Simulation summary

rock-salt MgTe / SevenNet-0 (machine-learned potential) / volume of the unit cell (Z = 4): 213.4 Å³
Ca1 Ir1 O3 in I4/mcm / SevenNet-l3i5 (machine-learned potential) / unit-cell volume (Z = 4): 238.5 Å³
Zn3SnSe4 in I-42m / DFT (r2SCAN) / unit cell volume: 414.5 Å³ / number of formula units Z: 2 / volume per atom: 25.90 Å³
Ba4 O12 Sn1 Ti2 Zr1 in Pmm2 / SevenNet-0 (machine-learned potential) / unit cell volume (Z = 1): 287.5 Å³
Al2 Bi3 Ga3 P2 in R3m / DFT (PBEsol) / unit cell volume (hexagonal axes, 30 atoms): 801.2 Å³
TiWO4 in Pc / DFT (PBE) / volume of the conventional unit cell: 123.6 Å³ / number of atoms in the cell: 12
Bi2 O6 Sn1 Zn1 in Cm / DFT (PBE) / unit-cell volume (Z = 2): 300.3 Å³
Cs1 I3 Sr1 in Pnma / r2SCAN+rVV10 / conventional cell volume: 917.4 Å³ / number of atoms in the cell: 20
Ca1 N4 Pu1 Y2 in P2/m / DFT (r2SCAN) / cell volume V: 118.4 Å³ / number of formula units Z: 1
Au2 Cu1 Mo1 in P4/mmm / hybrid DFT (HSE06) / volume of the unit cell (4 atoms): 61.40 Å³
Al1 O3 Y1 in R$\bar{3}$ / DFT (LDA) / unit cell volume (hexagonal axes): 327.7 Å³ / number of atoms in the cell: 30
Ge1 Li2 O3 in C2/c / DFT (r2SCAN) / unit cell volume (Z = 8): 401.8 Å³
ordered Hf$_{0.5}$Zr$_{0.5}$O$_2$ in P$\bar{4}$m2 / AM05 / conventional cell volume: 66.23 Å³ / number of atoms in the cell: 6 / volume per atom: 11.04 Å³
I1 K1 in P6$_3$/mmc / DFT (r2SCAN) / cell volume (4 atoms): 222.5 Å³ / volume per atom: 55.63 Å³
Al1 Bi2 O6 Ti1 in R3 / DFT (PBEsol) / cell volume V (hexagonal axes): 348.1 Å³ / number of atoms in the cell: 30
Co3 Fe4 Pt1 in P4/mmm / DFT (PBE) / unit-cell volume: 97.51 Å³ / number of atoms in the cell: 8
MgBePb2P4 in I-4 / DFT (LDA) / unit cell volume (Z = 2): 366.5 Å³
Cu1 K1 Te2 Zn1 in I$\bar{4}$m2 / r2SCAN+rVV10 / unit cell volume: 265.4 Å³ / number of atoms in the cell: 10
La4MnCl5 in C2/m / r2SCAN+rVV10 / unit cell volume (Z = 2): 522.4 Å³
Fe1 O4 V2 in Fd$\bar{3}$m / DFT (PBE) / unit-cell volume: 594.7 Å³ / number of atoms in the cell: 56
Al2 Bi1 Pd9 in P4/mmm / DFT (r2SCAN) / cell volume: 184.8 Å³ / number of atoms in the cell: 12
orthorhombic BiF$_3$ / DFT (r2SCAN) / unit-cell volume (16 atoms): 222.4 Å³
Cu$_2$C$_4$N$_2$H$_3$SCl in P$\bar{1}$ / r2SCAN+rVV10 / unit-cell volume (26 atoms): 305.0 Å³
As1 Ca1 Na1 in P$\bar{6}$2m / DFT (r2SCAN) / unit cell volume: 218.2 Å³ / number of atoms in the cell: 9